Computed values

Calculations on Li₂AgP₂O₇ (C2/c, no. 15) with r2SCAN meta-GGA yield a distance to the next valence band of its spin of 0.68 eV. With DFT (PBEsol), we obtain for Au₃Ge (I4/mcm, no. 140) (under 9 GPa) a lattice constant a of 5.654 Å, a lattice constant c of 8.191 Å, a density of 16.83 g/cm³, a mean distance to the nearest neighbour of 2.748 Å and a mean distance from the Au site to its first shell of neighbours of 2.896 Å. Calculations on K3Sn(HF2)F6 (C2/c) with HSE06 hybrid DFT yield a theoretical least direct gap of 7.81 eV, a theoretical band gap with spin-orbit coupling of 7.81 eV and a theoretical least direct gap with spin-orbit coupling of 7.81 eV. With r²SCAN with HSE06 band edges, we obtain for B on Zr's site in monoclinic ZrO2 (P21/c) a zero phonon line (electron capture at charge 0) of 4.16 eV, a relaxation energy (electron capture at charge 0) of 1.26 eV, a mean phonon energy (electron capture at charge 0) of 61 meV, a lower bound on the Huang Rhys factor (electron capture at charge 0) of 20.6, a classical barrier to nonradiative capture (electron capture at charge 0) of 1.68 eV and an emission peak if radiative (electron capture at charge 0) of 2.91 eV. With HSE06+SOC, we obtain for hole transport in In₄GeSb₂Te (I-42m, no. 121) a Seebeck coefficient at 300 K (doping 1e+18 per cm³) of 377 μV/K, a Seebeck coefficient at 300 K (doping 1e+19 per cm³) of 208 μV/K, a Seebeck coefficient at 300 K (doping 1e+20 per cm³) of 80 μV/K and a Seebeck coefficient at 300 K (doping 1e+21 per cm³) of 27 μV/K. With r²SCAN+rVV10, we obtain for CsRb2CeCl8 (P2/m) a formation energy of -2.17 eV per atom. With r²SCAN+rVV10 with HSE06 band edges, we obtain for Cu₂MgSiS₄(010)/CaZnF₄(101) a valence offset (film less substrate) of 3.92 eV and a conduction offset (film less substrate) of -0.80 eV. Calculations on Rb3RhF7 (Cm) with r2SCAN meta-GGA yield an other spins edge below the valence band top of 0.29 eV and an other spins edge above the conduction band bottom of 2.28 eV. With rVV10, we obtain for NOClF₄ (I4cm, no. 108) (under 3 GPa) a lowest optical phonon at the zone centre (negative if imaginary) of 62.48 cm⁻¹. Calculations on Na₁₃Sn₄TcO₁₈ (C2, no. 5) with r²SCAN+rVV10 yield a bulk modulus of 81 GPa. With r2SCAN meta-GGA, we obtain for Sr₂MgPt₃Ga₄ (P-4m2, no. 115) a nearest neighbours (Pt–Ga) of 2.54 Å, a nearest neighbours (Mg–Ga) of 2.66 Å and a nearest neighbours (Sr–Pt) of 3.31 Å. With r2SCAN meta-GGA, we obtain for Zn₂SnGeN₄ (Pmn2₁, no. 31) a shear modulus of 84.6 GPa, a Young's modulus of 217 GPa, a Poisson ratio of 0.29, a density of 6.36 g/cm³, a hydrostatic bulk modulus of 169 GPa and a universal anisotropy index of 0.19.